orthorhombic BeSiAsP (space group I212121, no. 24), oxygen incorporated on the arsenic sublattice (OAs) by r2SCAN with HSE06 band edges => (+1/0) CTL above the VBM 0.99 eV, (+1/0) CTL below the CBM 0.53 eV, (0/−1) CTL above the VBM 1.14 eV, (0/−1) CTL below the CBM 0.38 eV
rhombohedral ZnAlPSe (space group R3m, no. 160), aluminum vacancy (VAl) by r2SCAN with HSE06 band edges (remark: further charges may be stable) => (+3/+2) CTL above the VBM 0.48 eV, (+3/+2) CTL below the CBM 2.43 eV, (+2/−1) CTL above the VBM 0.94 eV, (+2/−1) CTL below the CBM 1.97 eV, (−2/−3) CTL above the VBM 2.00 eV, (−2/−3) CTL below the CBM 0.91 eV
polar orthorhombic HfO2 (space group Pca21, no. 29), interstitial hydrogen atom paired with scandium incorporated on the hafnium sublattice (H_i–Sc_Hf) by PBE0 => (+1/0) CTL above the VBM 0.92 eV, (0/−2) CTL above the VBM 4.68 eV
rhombohedral LaAlO3 (space group R-3c), interstitial H by r²SCAN => (+1/−1) CTL above the VBM 3.44 eV
tetragonal SrMg3SiN4 (space group I41/a, no. 88), magnesium vacancy (VMg), site 16f at 0.02 0.41 0.56 by r2SCAN with HSE06 band edges => (−1/−2) CTL above the VBM 1.23 eV, (−1/−2) CTL below the CBM 2.53 eV
hexagonal WMoSe4 (space group P-6m2, no. 187), antisite selenium on the tungsten sublattice (SeW) by DD-RSH-CAM (remark: further charges may be stable) => (0/−1) CTL above the VBM 0.97 eV, (0/−1) CTL below the CBM 0.45 eV
triclinic Ba4La3F17 (space group P1, no. 1), zirconium incorporated on the lanthanum sublattice (ZrLa), site 1a at 0.2 0.89 0.35 by HSE06 => (+1/0) CTL above the VBM 6.44 eV, (+1/0) CTL below the CBM 1.84 eV, (−2/−3) CTL above the VBM 7.92 eV, (−2/−3) CTL below the CBM 0.36 eV
monoclinic Sr3WO6 (space group P21/c, no. 14), holmium incorporated on the strontium sublattice (HoSr), site 2a at 0 0 0 by r2SCAN with HSE06 band edges (remark: further charges may be stable; 4f levels left out) => (+1/0) CTL above the VBM 3.83 eV, (+1/0) CTL below the CBM 0.70 eV
cubic C (space group Fd-3m, no. 227), interstitial platinum atom (Pt_i) by r2SCAN with HSE06 band edges => (0/−1) CTL above the VBM 3.51 eV, (0/−1) CTL below the CBM 1.80 eV
monoclinic Cs5BiMo4O16 (space group C2/c, no. 15), antisite bismuth on the cesium sublattice (BiCs), site 4e at 0 0.06 0.25 by HSE06 (remark: further charges may be stable) => (+4/+2) CTL above the VBM 0.92 eV, (+4/+2) CTL below the CBM 3.95 eV, (+2/+1) CTL above the VBM 3.43 eV, (+2/+1) CTL below the CBM 1.44 eV, (+1/0) CTL above the VBM 3.81 eV, (+1/0) CTL below the CBM 1.06 eV
triclinic Ga27As26N (space group P1, no. 1), antisite nitrogen on the gallium sublattice (NGa), site 1a at 0.26 0.52 0.93 by HSE06 (remark: further charges may be stable) => (+1/0) CTL above the VBM 0.34 eV, (+1/0) CTL below the CBM 0.73 eV, (0/−1) CTL above the VBM 0.98 eV, (0/−1) CTL below the CBM 0.09 eV, (−1/−2) CTL above the VBM 1.06 eV, (−1/−2) CTL below the CBM 0.01 eV
HfZrO4 (space group Pc, no. 7), interstitial hydrogen atom paired with gallium incorporated on the hafnium sublattice (H_i–Ga_Hf), an ordered alloy by HSE06 => (+1/0) CTL above the VBM 0.55 eV, (+1/0) CTL below the CBM 5.03 eV, (0/−2) CTL above the VBM 4.30 eV, (0/−2) CTL below the CBM 1.28 eV
orthorhombic Pb3ZrTi2O9 (space group Pmm2, no. 25), thallium incorporated on the lead sublattice (TlPb), site 2g at 0 0.33 0.0 by HSE06 => (+1/−1) CTL above the VBM 0.72 eV, (+1/−1) CTL below the CBM 2.67 eV
2H-WS2 (space group P63/mmc), Mo on W's site next to N on S's site by r²SCAN => (0/−1) CTL above the VBM 0.11 eV
monoclinic InSb2S4Cl (space group C2/m, no. 12), antimony vacancy (VSb), site 4i at 0.45 0 0.22 by r2SCAN+rVV10 with HSE06 band edges => (+3/+2) CTL above the VBM 0.21 eV, (+3/+2) CTL below the CBM 1.99 eV, (+2/+1) CTL above the VBM 0.55 eV, (+2/+1) CTL below the CBM 1.65 eV, (+1/−3) CTL above the VBM 0.96 eV, (+1/−3) CTL below the CBM 1.24 eV
ScAlO3 perovskite, zirconium incorporated on the scandium sublattice (ZrSc) by r2SCAN with HSE06 band edges (remark: further charges may be stable) => (+1/0) CTL above the VBM 5.61 eV, (+1/0) CTL below the CBM 0.96 eV